DFT results

Crystal	Symmetry	Case	Functional	Calculated band-gap energy [eV]
B2NAs	No. 115	+1% biaxial strain in the (001) plane	HSE06 hybrid DFT	0.81
RbInH2	No. 51	-	HSE06 hybrid DFT	1.33
KYO2	No. 166	on the lattice of KLaO2	GGA-PBEsol	3.24
RhSbSe	No. 198	-	HSEsol	1.25